Calculated properties

MgHg2BeTe4 [I-4] by GGA-PBEsol → cell volume (Z = 2) 487.9 Å³
CdZnSiGeAs4 [I-4] by GGA-PBEsol → unit cell volume 368.8 Å³, number of formula units Z 2
InAg [R-3m] by GGA-PBE → conventional cell volume (hexagonal axes, Z = 3) 129.9 Å³
MnMg3Tl4F12 [Im-3m] by r2SCAN+U → unit cell volume (40 atoms) 559.6 Å³
Ti3Se [Cmcm] by GGA-PBEsol → unit cell volume (16 atoms) 252.9 Å³
Sn2NiSrSi [I4mm] by r2SCAN meta-GGA → unit cell volume (Z = 2) 219.3 Å³
ZnAuTb [Pnma] by GGA-PBE → unit cell volume 249.6 Å³, number of atoms in the cell 12
cubic V4GaS8 by HSE06+D3 → conventional cell volume 898.6 Å³, number of atoms in the cell 52
Ni2La3Ge2 [Immm] by r2SCAN meta-GGA → unit cell volume (Z = 2) 331.4 Å³
AuTa [P4/mmm] by EAM (force field) (remark: doubtful: it relaxed to a cell whose proportions differ from the given one's by over 8%) → volume of the unit cell 35.86 Å³, number of atoms in the cell 2
NaKS [Pnma] by r2SCAN meta-GGA → volume of the unit cell (12 atoms) 299.3 Å³
ordered CdS0.5Te0.5 [R-3m] by GGA-PBE → unit cell volume (hexagonal axes) 296.8 Å³, number of atoms in the cell 12, volume per atom 24.73 Å³
V3Co2SiO [Fd-3m] by r2SCAN meta-GGA → unit cell volume (112 atoms) 1208 Å³, volume per atom 10.79 Å³
CaV2O6 [C2/m] by PET-MAD-S 1.6 (machine-learned potential) → volume of the unit cell (18 atoms) 276.6 Å³, volume per atom 15.37 Å³
BiIn2Ca [C2/m] by DFT-LDA → unit-cell volume (Z = 2) 208.8 Å³, volume per atom 26.09 Å³
Zn4P2BrCl [I-4] by SevenNet-0 (machine-learned potential) → unit-cell volume 385.3 Å³, number of formula units Z 2
Ca2ZrCl8 [P21/c] by r2SCAN+rVV10 → volume of the conventional unit cell 558.4 Å³, number of formula units Z 2, volume per atom 25.38 Å³
Al5GaP6 [P-4m2] by PET-OMAD-S+D3(BJ) (machine-learned potential) → volume of the conventional unit cell (Z = 1) 238.8 Å³
NiCu6In [P-6m2] by r2SCAN meta-GGA → cell volume (8 atoms) 100.1 Å³
GaNi8 [I4/mmm] by HSE06 hybrid DFT (remark: doubtful) → unit cell volume 204.4 Å³, number of atoms in the cell 18
VAgK2S4 [Fddd] by GGA-PBE → conventional cell volume (64 atoms) 1761 Å³
AlRhW [P3112] by HISS+SOC → unit cell volume (Z = 3) 129.2 Å³
SiGe [P63/mmc] by GGA-PBEsol → volume of the conventional unit cell 70.53 Å³, number of formula units Z 2
VO2 [Pbcn] by r2SCAN meta-GGA → unit-cell volume 116.3 Å³, number of formula units Z 4
TiC [P63/mmc] by GFN1-xTB (tight binding) → cell volume V 41.73 Å³, number of atoms in the cell 4
PdPtSi4 [R-3m] by PET-MAD-S 1.6 (machine-learned potential) → unit cell volume (hexagonal axes) 273.5 Å³, number of formula units Z 3, volume per atom 15.20 Å³
Sn5Sb [Cm] by GGA-PBE → unit cell volume 343.8 Å³, number of atoms in the cell 12
SnZn2Se3S [Cm] by SG4 → unit cell volume (Z = 2) 336.8 Å³, volume per atom 24.06 Å³
Sr [P63/mmc] by CHGNet 0.3.0 (machine-learned potential) → cell volume 219.4 Å³, number of atoms in the cell 4
VBiO3 [P4mm] by GGA-PBEsol → volume of the unit cell (5 atoms) 60.50 Å³
Hf2GaC [P63/mmc] by r2SCAN meta-GGA → unit cell volume (Z = 2) 129.7 Å³
Sn2Si11C [Imm2] by PET-OMat-S (machine-learned potential) → volume of the unit cell 575.3 Å³, number of atoms in the cell 28